First-principles data

| Formula | Space group | Theory | Result |
|---|---|---|---|
| CrCu3Cs2F12 | #166 | r2SCAN+U | nearest neighbours (Cr–F) 1.90 Å; nearest neighbours (Cu–F) 1.91 Å; nearest neighbours (Cs–F) 3.13 Å |
| Rh4MgLa2P3 | #115 | r2SCAN meta-GGA | nearest neighbours (Rh–P) 2.34 Å; nearest neighbours (Mg–Rh) 2.56 Å; nearest neighbours (La–Rh) 3.09 Å |
| MnPaAsO6 | P-31c | r2SCAN+U | nearest neighbours (As–O) 1.85 Å; nearest neighbours (Pa–O) 2.19 Å; nearest neighbours (Mn–O) 2.25 Å |
| C19H12CoN4O4 | #9 | r2SCAN+rVV10 | nearest neighbours (N–H) 1.03 Å; nearest neighbours (C–H) 1.08 Å; nearest neighbours (C–O) 1.25 Å; nearest neighbours (C–N) 1.33 Å; nearest neighbours (C–C) 1.38 Å; nearest neighbours (Co–O) 2.03 Å |
| Sn2Hf6C | #225 | r2SCAN meta-GGA | nearest neighbours (Hf–C) 2.28 Å; nearest neighbours (Hf–Sn) 3.15 Å |
| Ag3PtLa4 | #123 | r2SCAN meta-GGA | nearest neighbours (La–Pt) 3.16 Å; nearest neighbours (La–Ag) 3.26 Å |
| BaRhZnGa2 | P4/mmm | r2SCAN meta-GGA | nearest neighbours (Rh–Ga) 2.40 Å; nearest neighbours (Rh–Zn) 2.46 Å; nearest neighbours (Ba–Zn) 3.39 Å |
| Lu2S3 | #62 | r2SCAN meta-GGA | nearest neighbours (Lu–S) 2.68 Å |
| MnNiLa2O6 | #14 | r2SCAN+U | nearest neighbours (Mn–O) 1.91 Å; nearest neighbours (Ni–O) 2.03 Å; nearest neighbours (La–O) 2.42 Å |
| KAuO | I4/mmm | r2SCAN meta-GGA | nearest neighbours (Au–O) 2.03 Å; nearest neighbours (K–O) 2.70 Å |
| cubic BaF2 | - | r2SCAN meta-GGA | nearest neighbours (Ba–F) 2.68 Å |
| VPrO3 | #14 | r2SCAN+U | nearest neighbours (V–O) 1.98 Å; nearest neighbours (Pr–O) 2.38 Å |
| Cu3Gd3Sb4 | #220 | r2SCAN meta-GGA | nearest neighbours (Cu–Sb) 2.67 Å; nearest neighbours (Gd–Cu) 2.94 Å |
| Ag3TiF7 | R3m | r2SCAN meta-GGA | nearest neighbours (Ti–F) 1.92 Å; nearest neighbours (Ag–F) 2.37 Å |
| Mo2WV5 | #55 | r2SCAN meta-GGA | nearest neighbours (V–Mo) 2.55 Å; nearest neighbours (V–V) 2.55 Å; nearest neighbours (V–W) 2.55 Å |
| Li2YInS4 | P2/m | r2SCAN meta-GGA | nearest neighbours (In–S) 2.65 Å; nearest neighbours (Li–S) 2.65 Å; nearest neighbours (Y–S) 2.71 Å |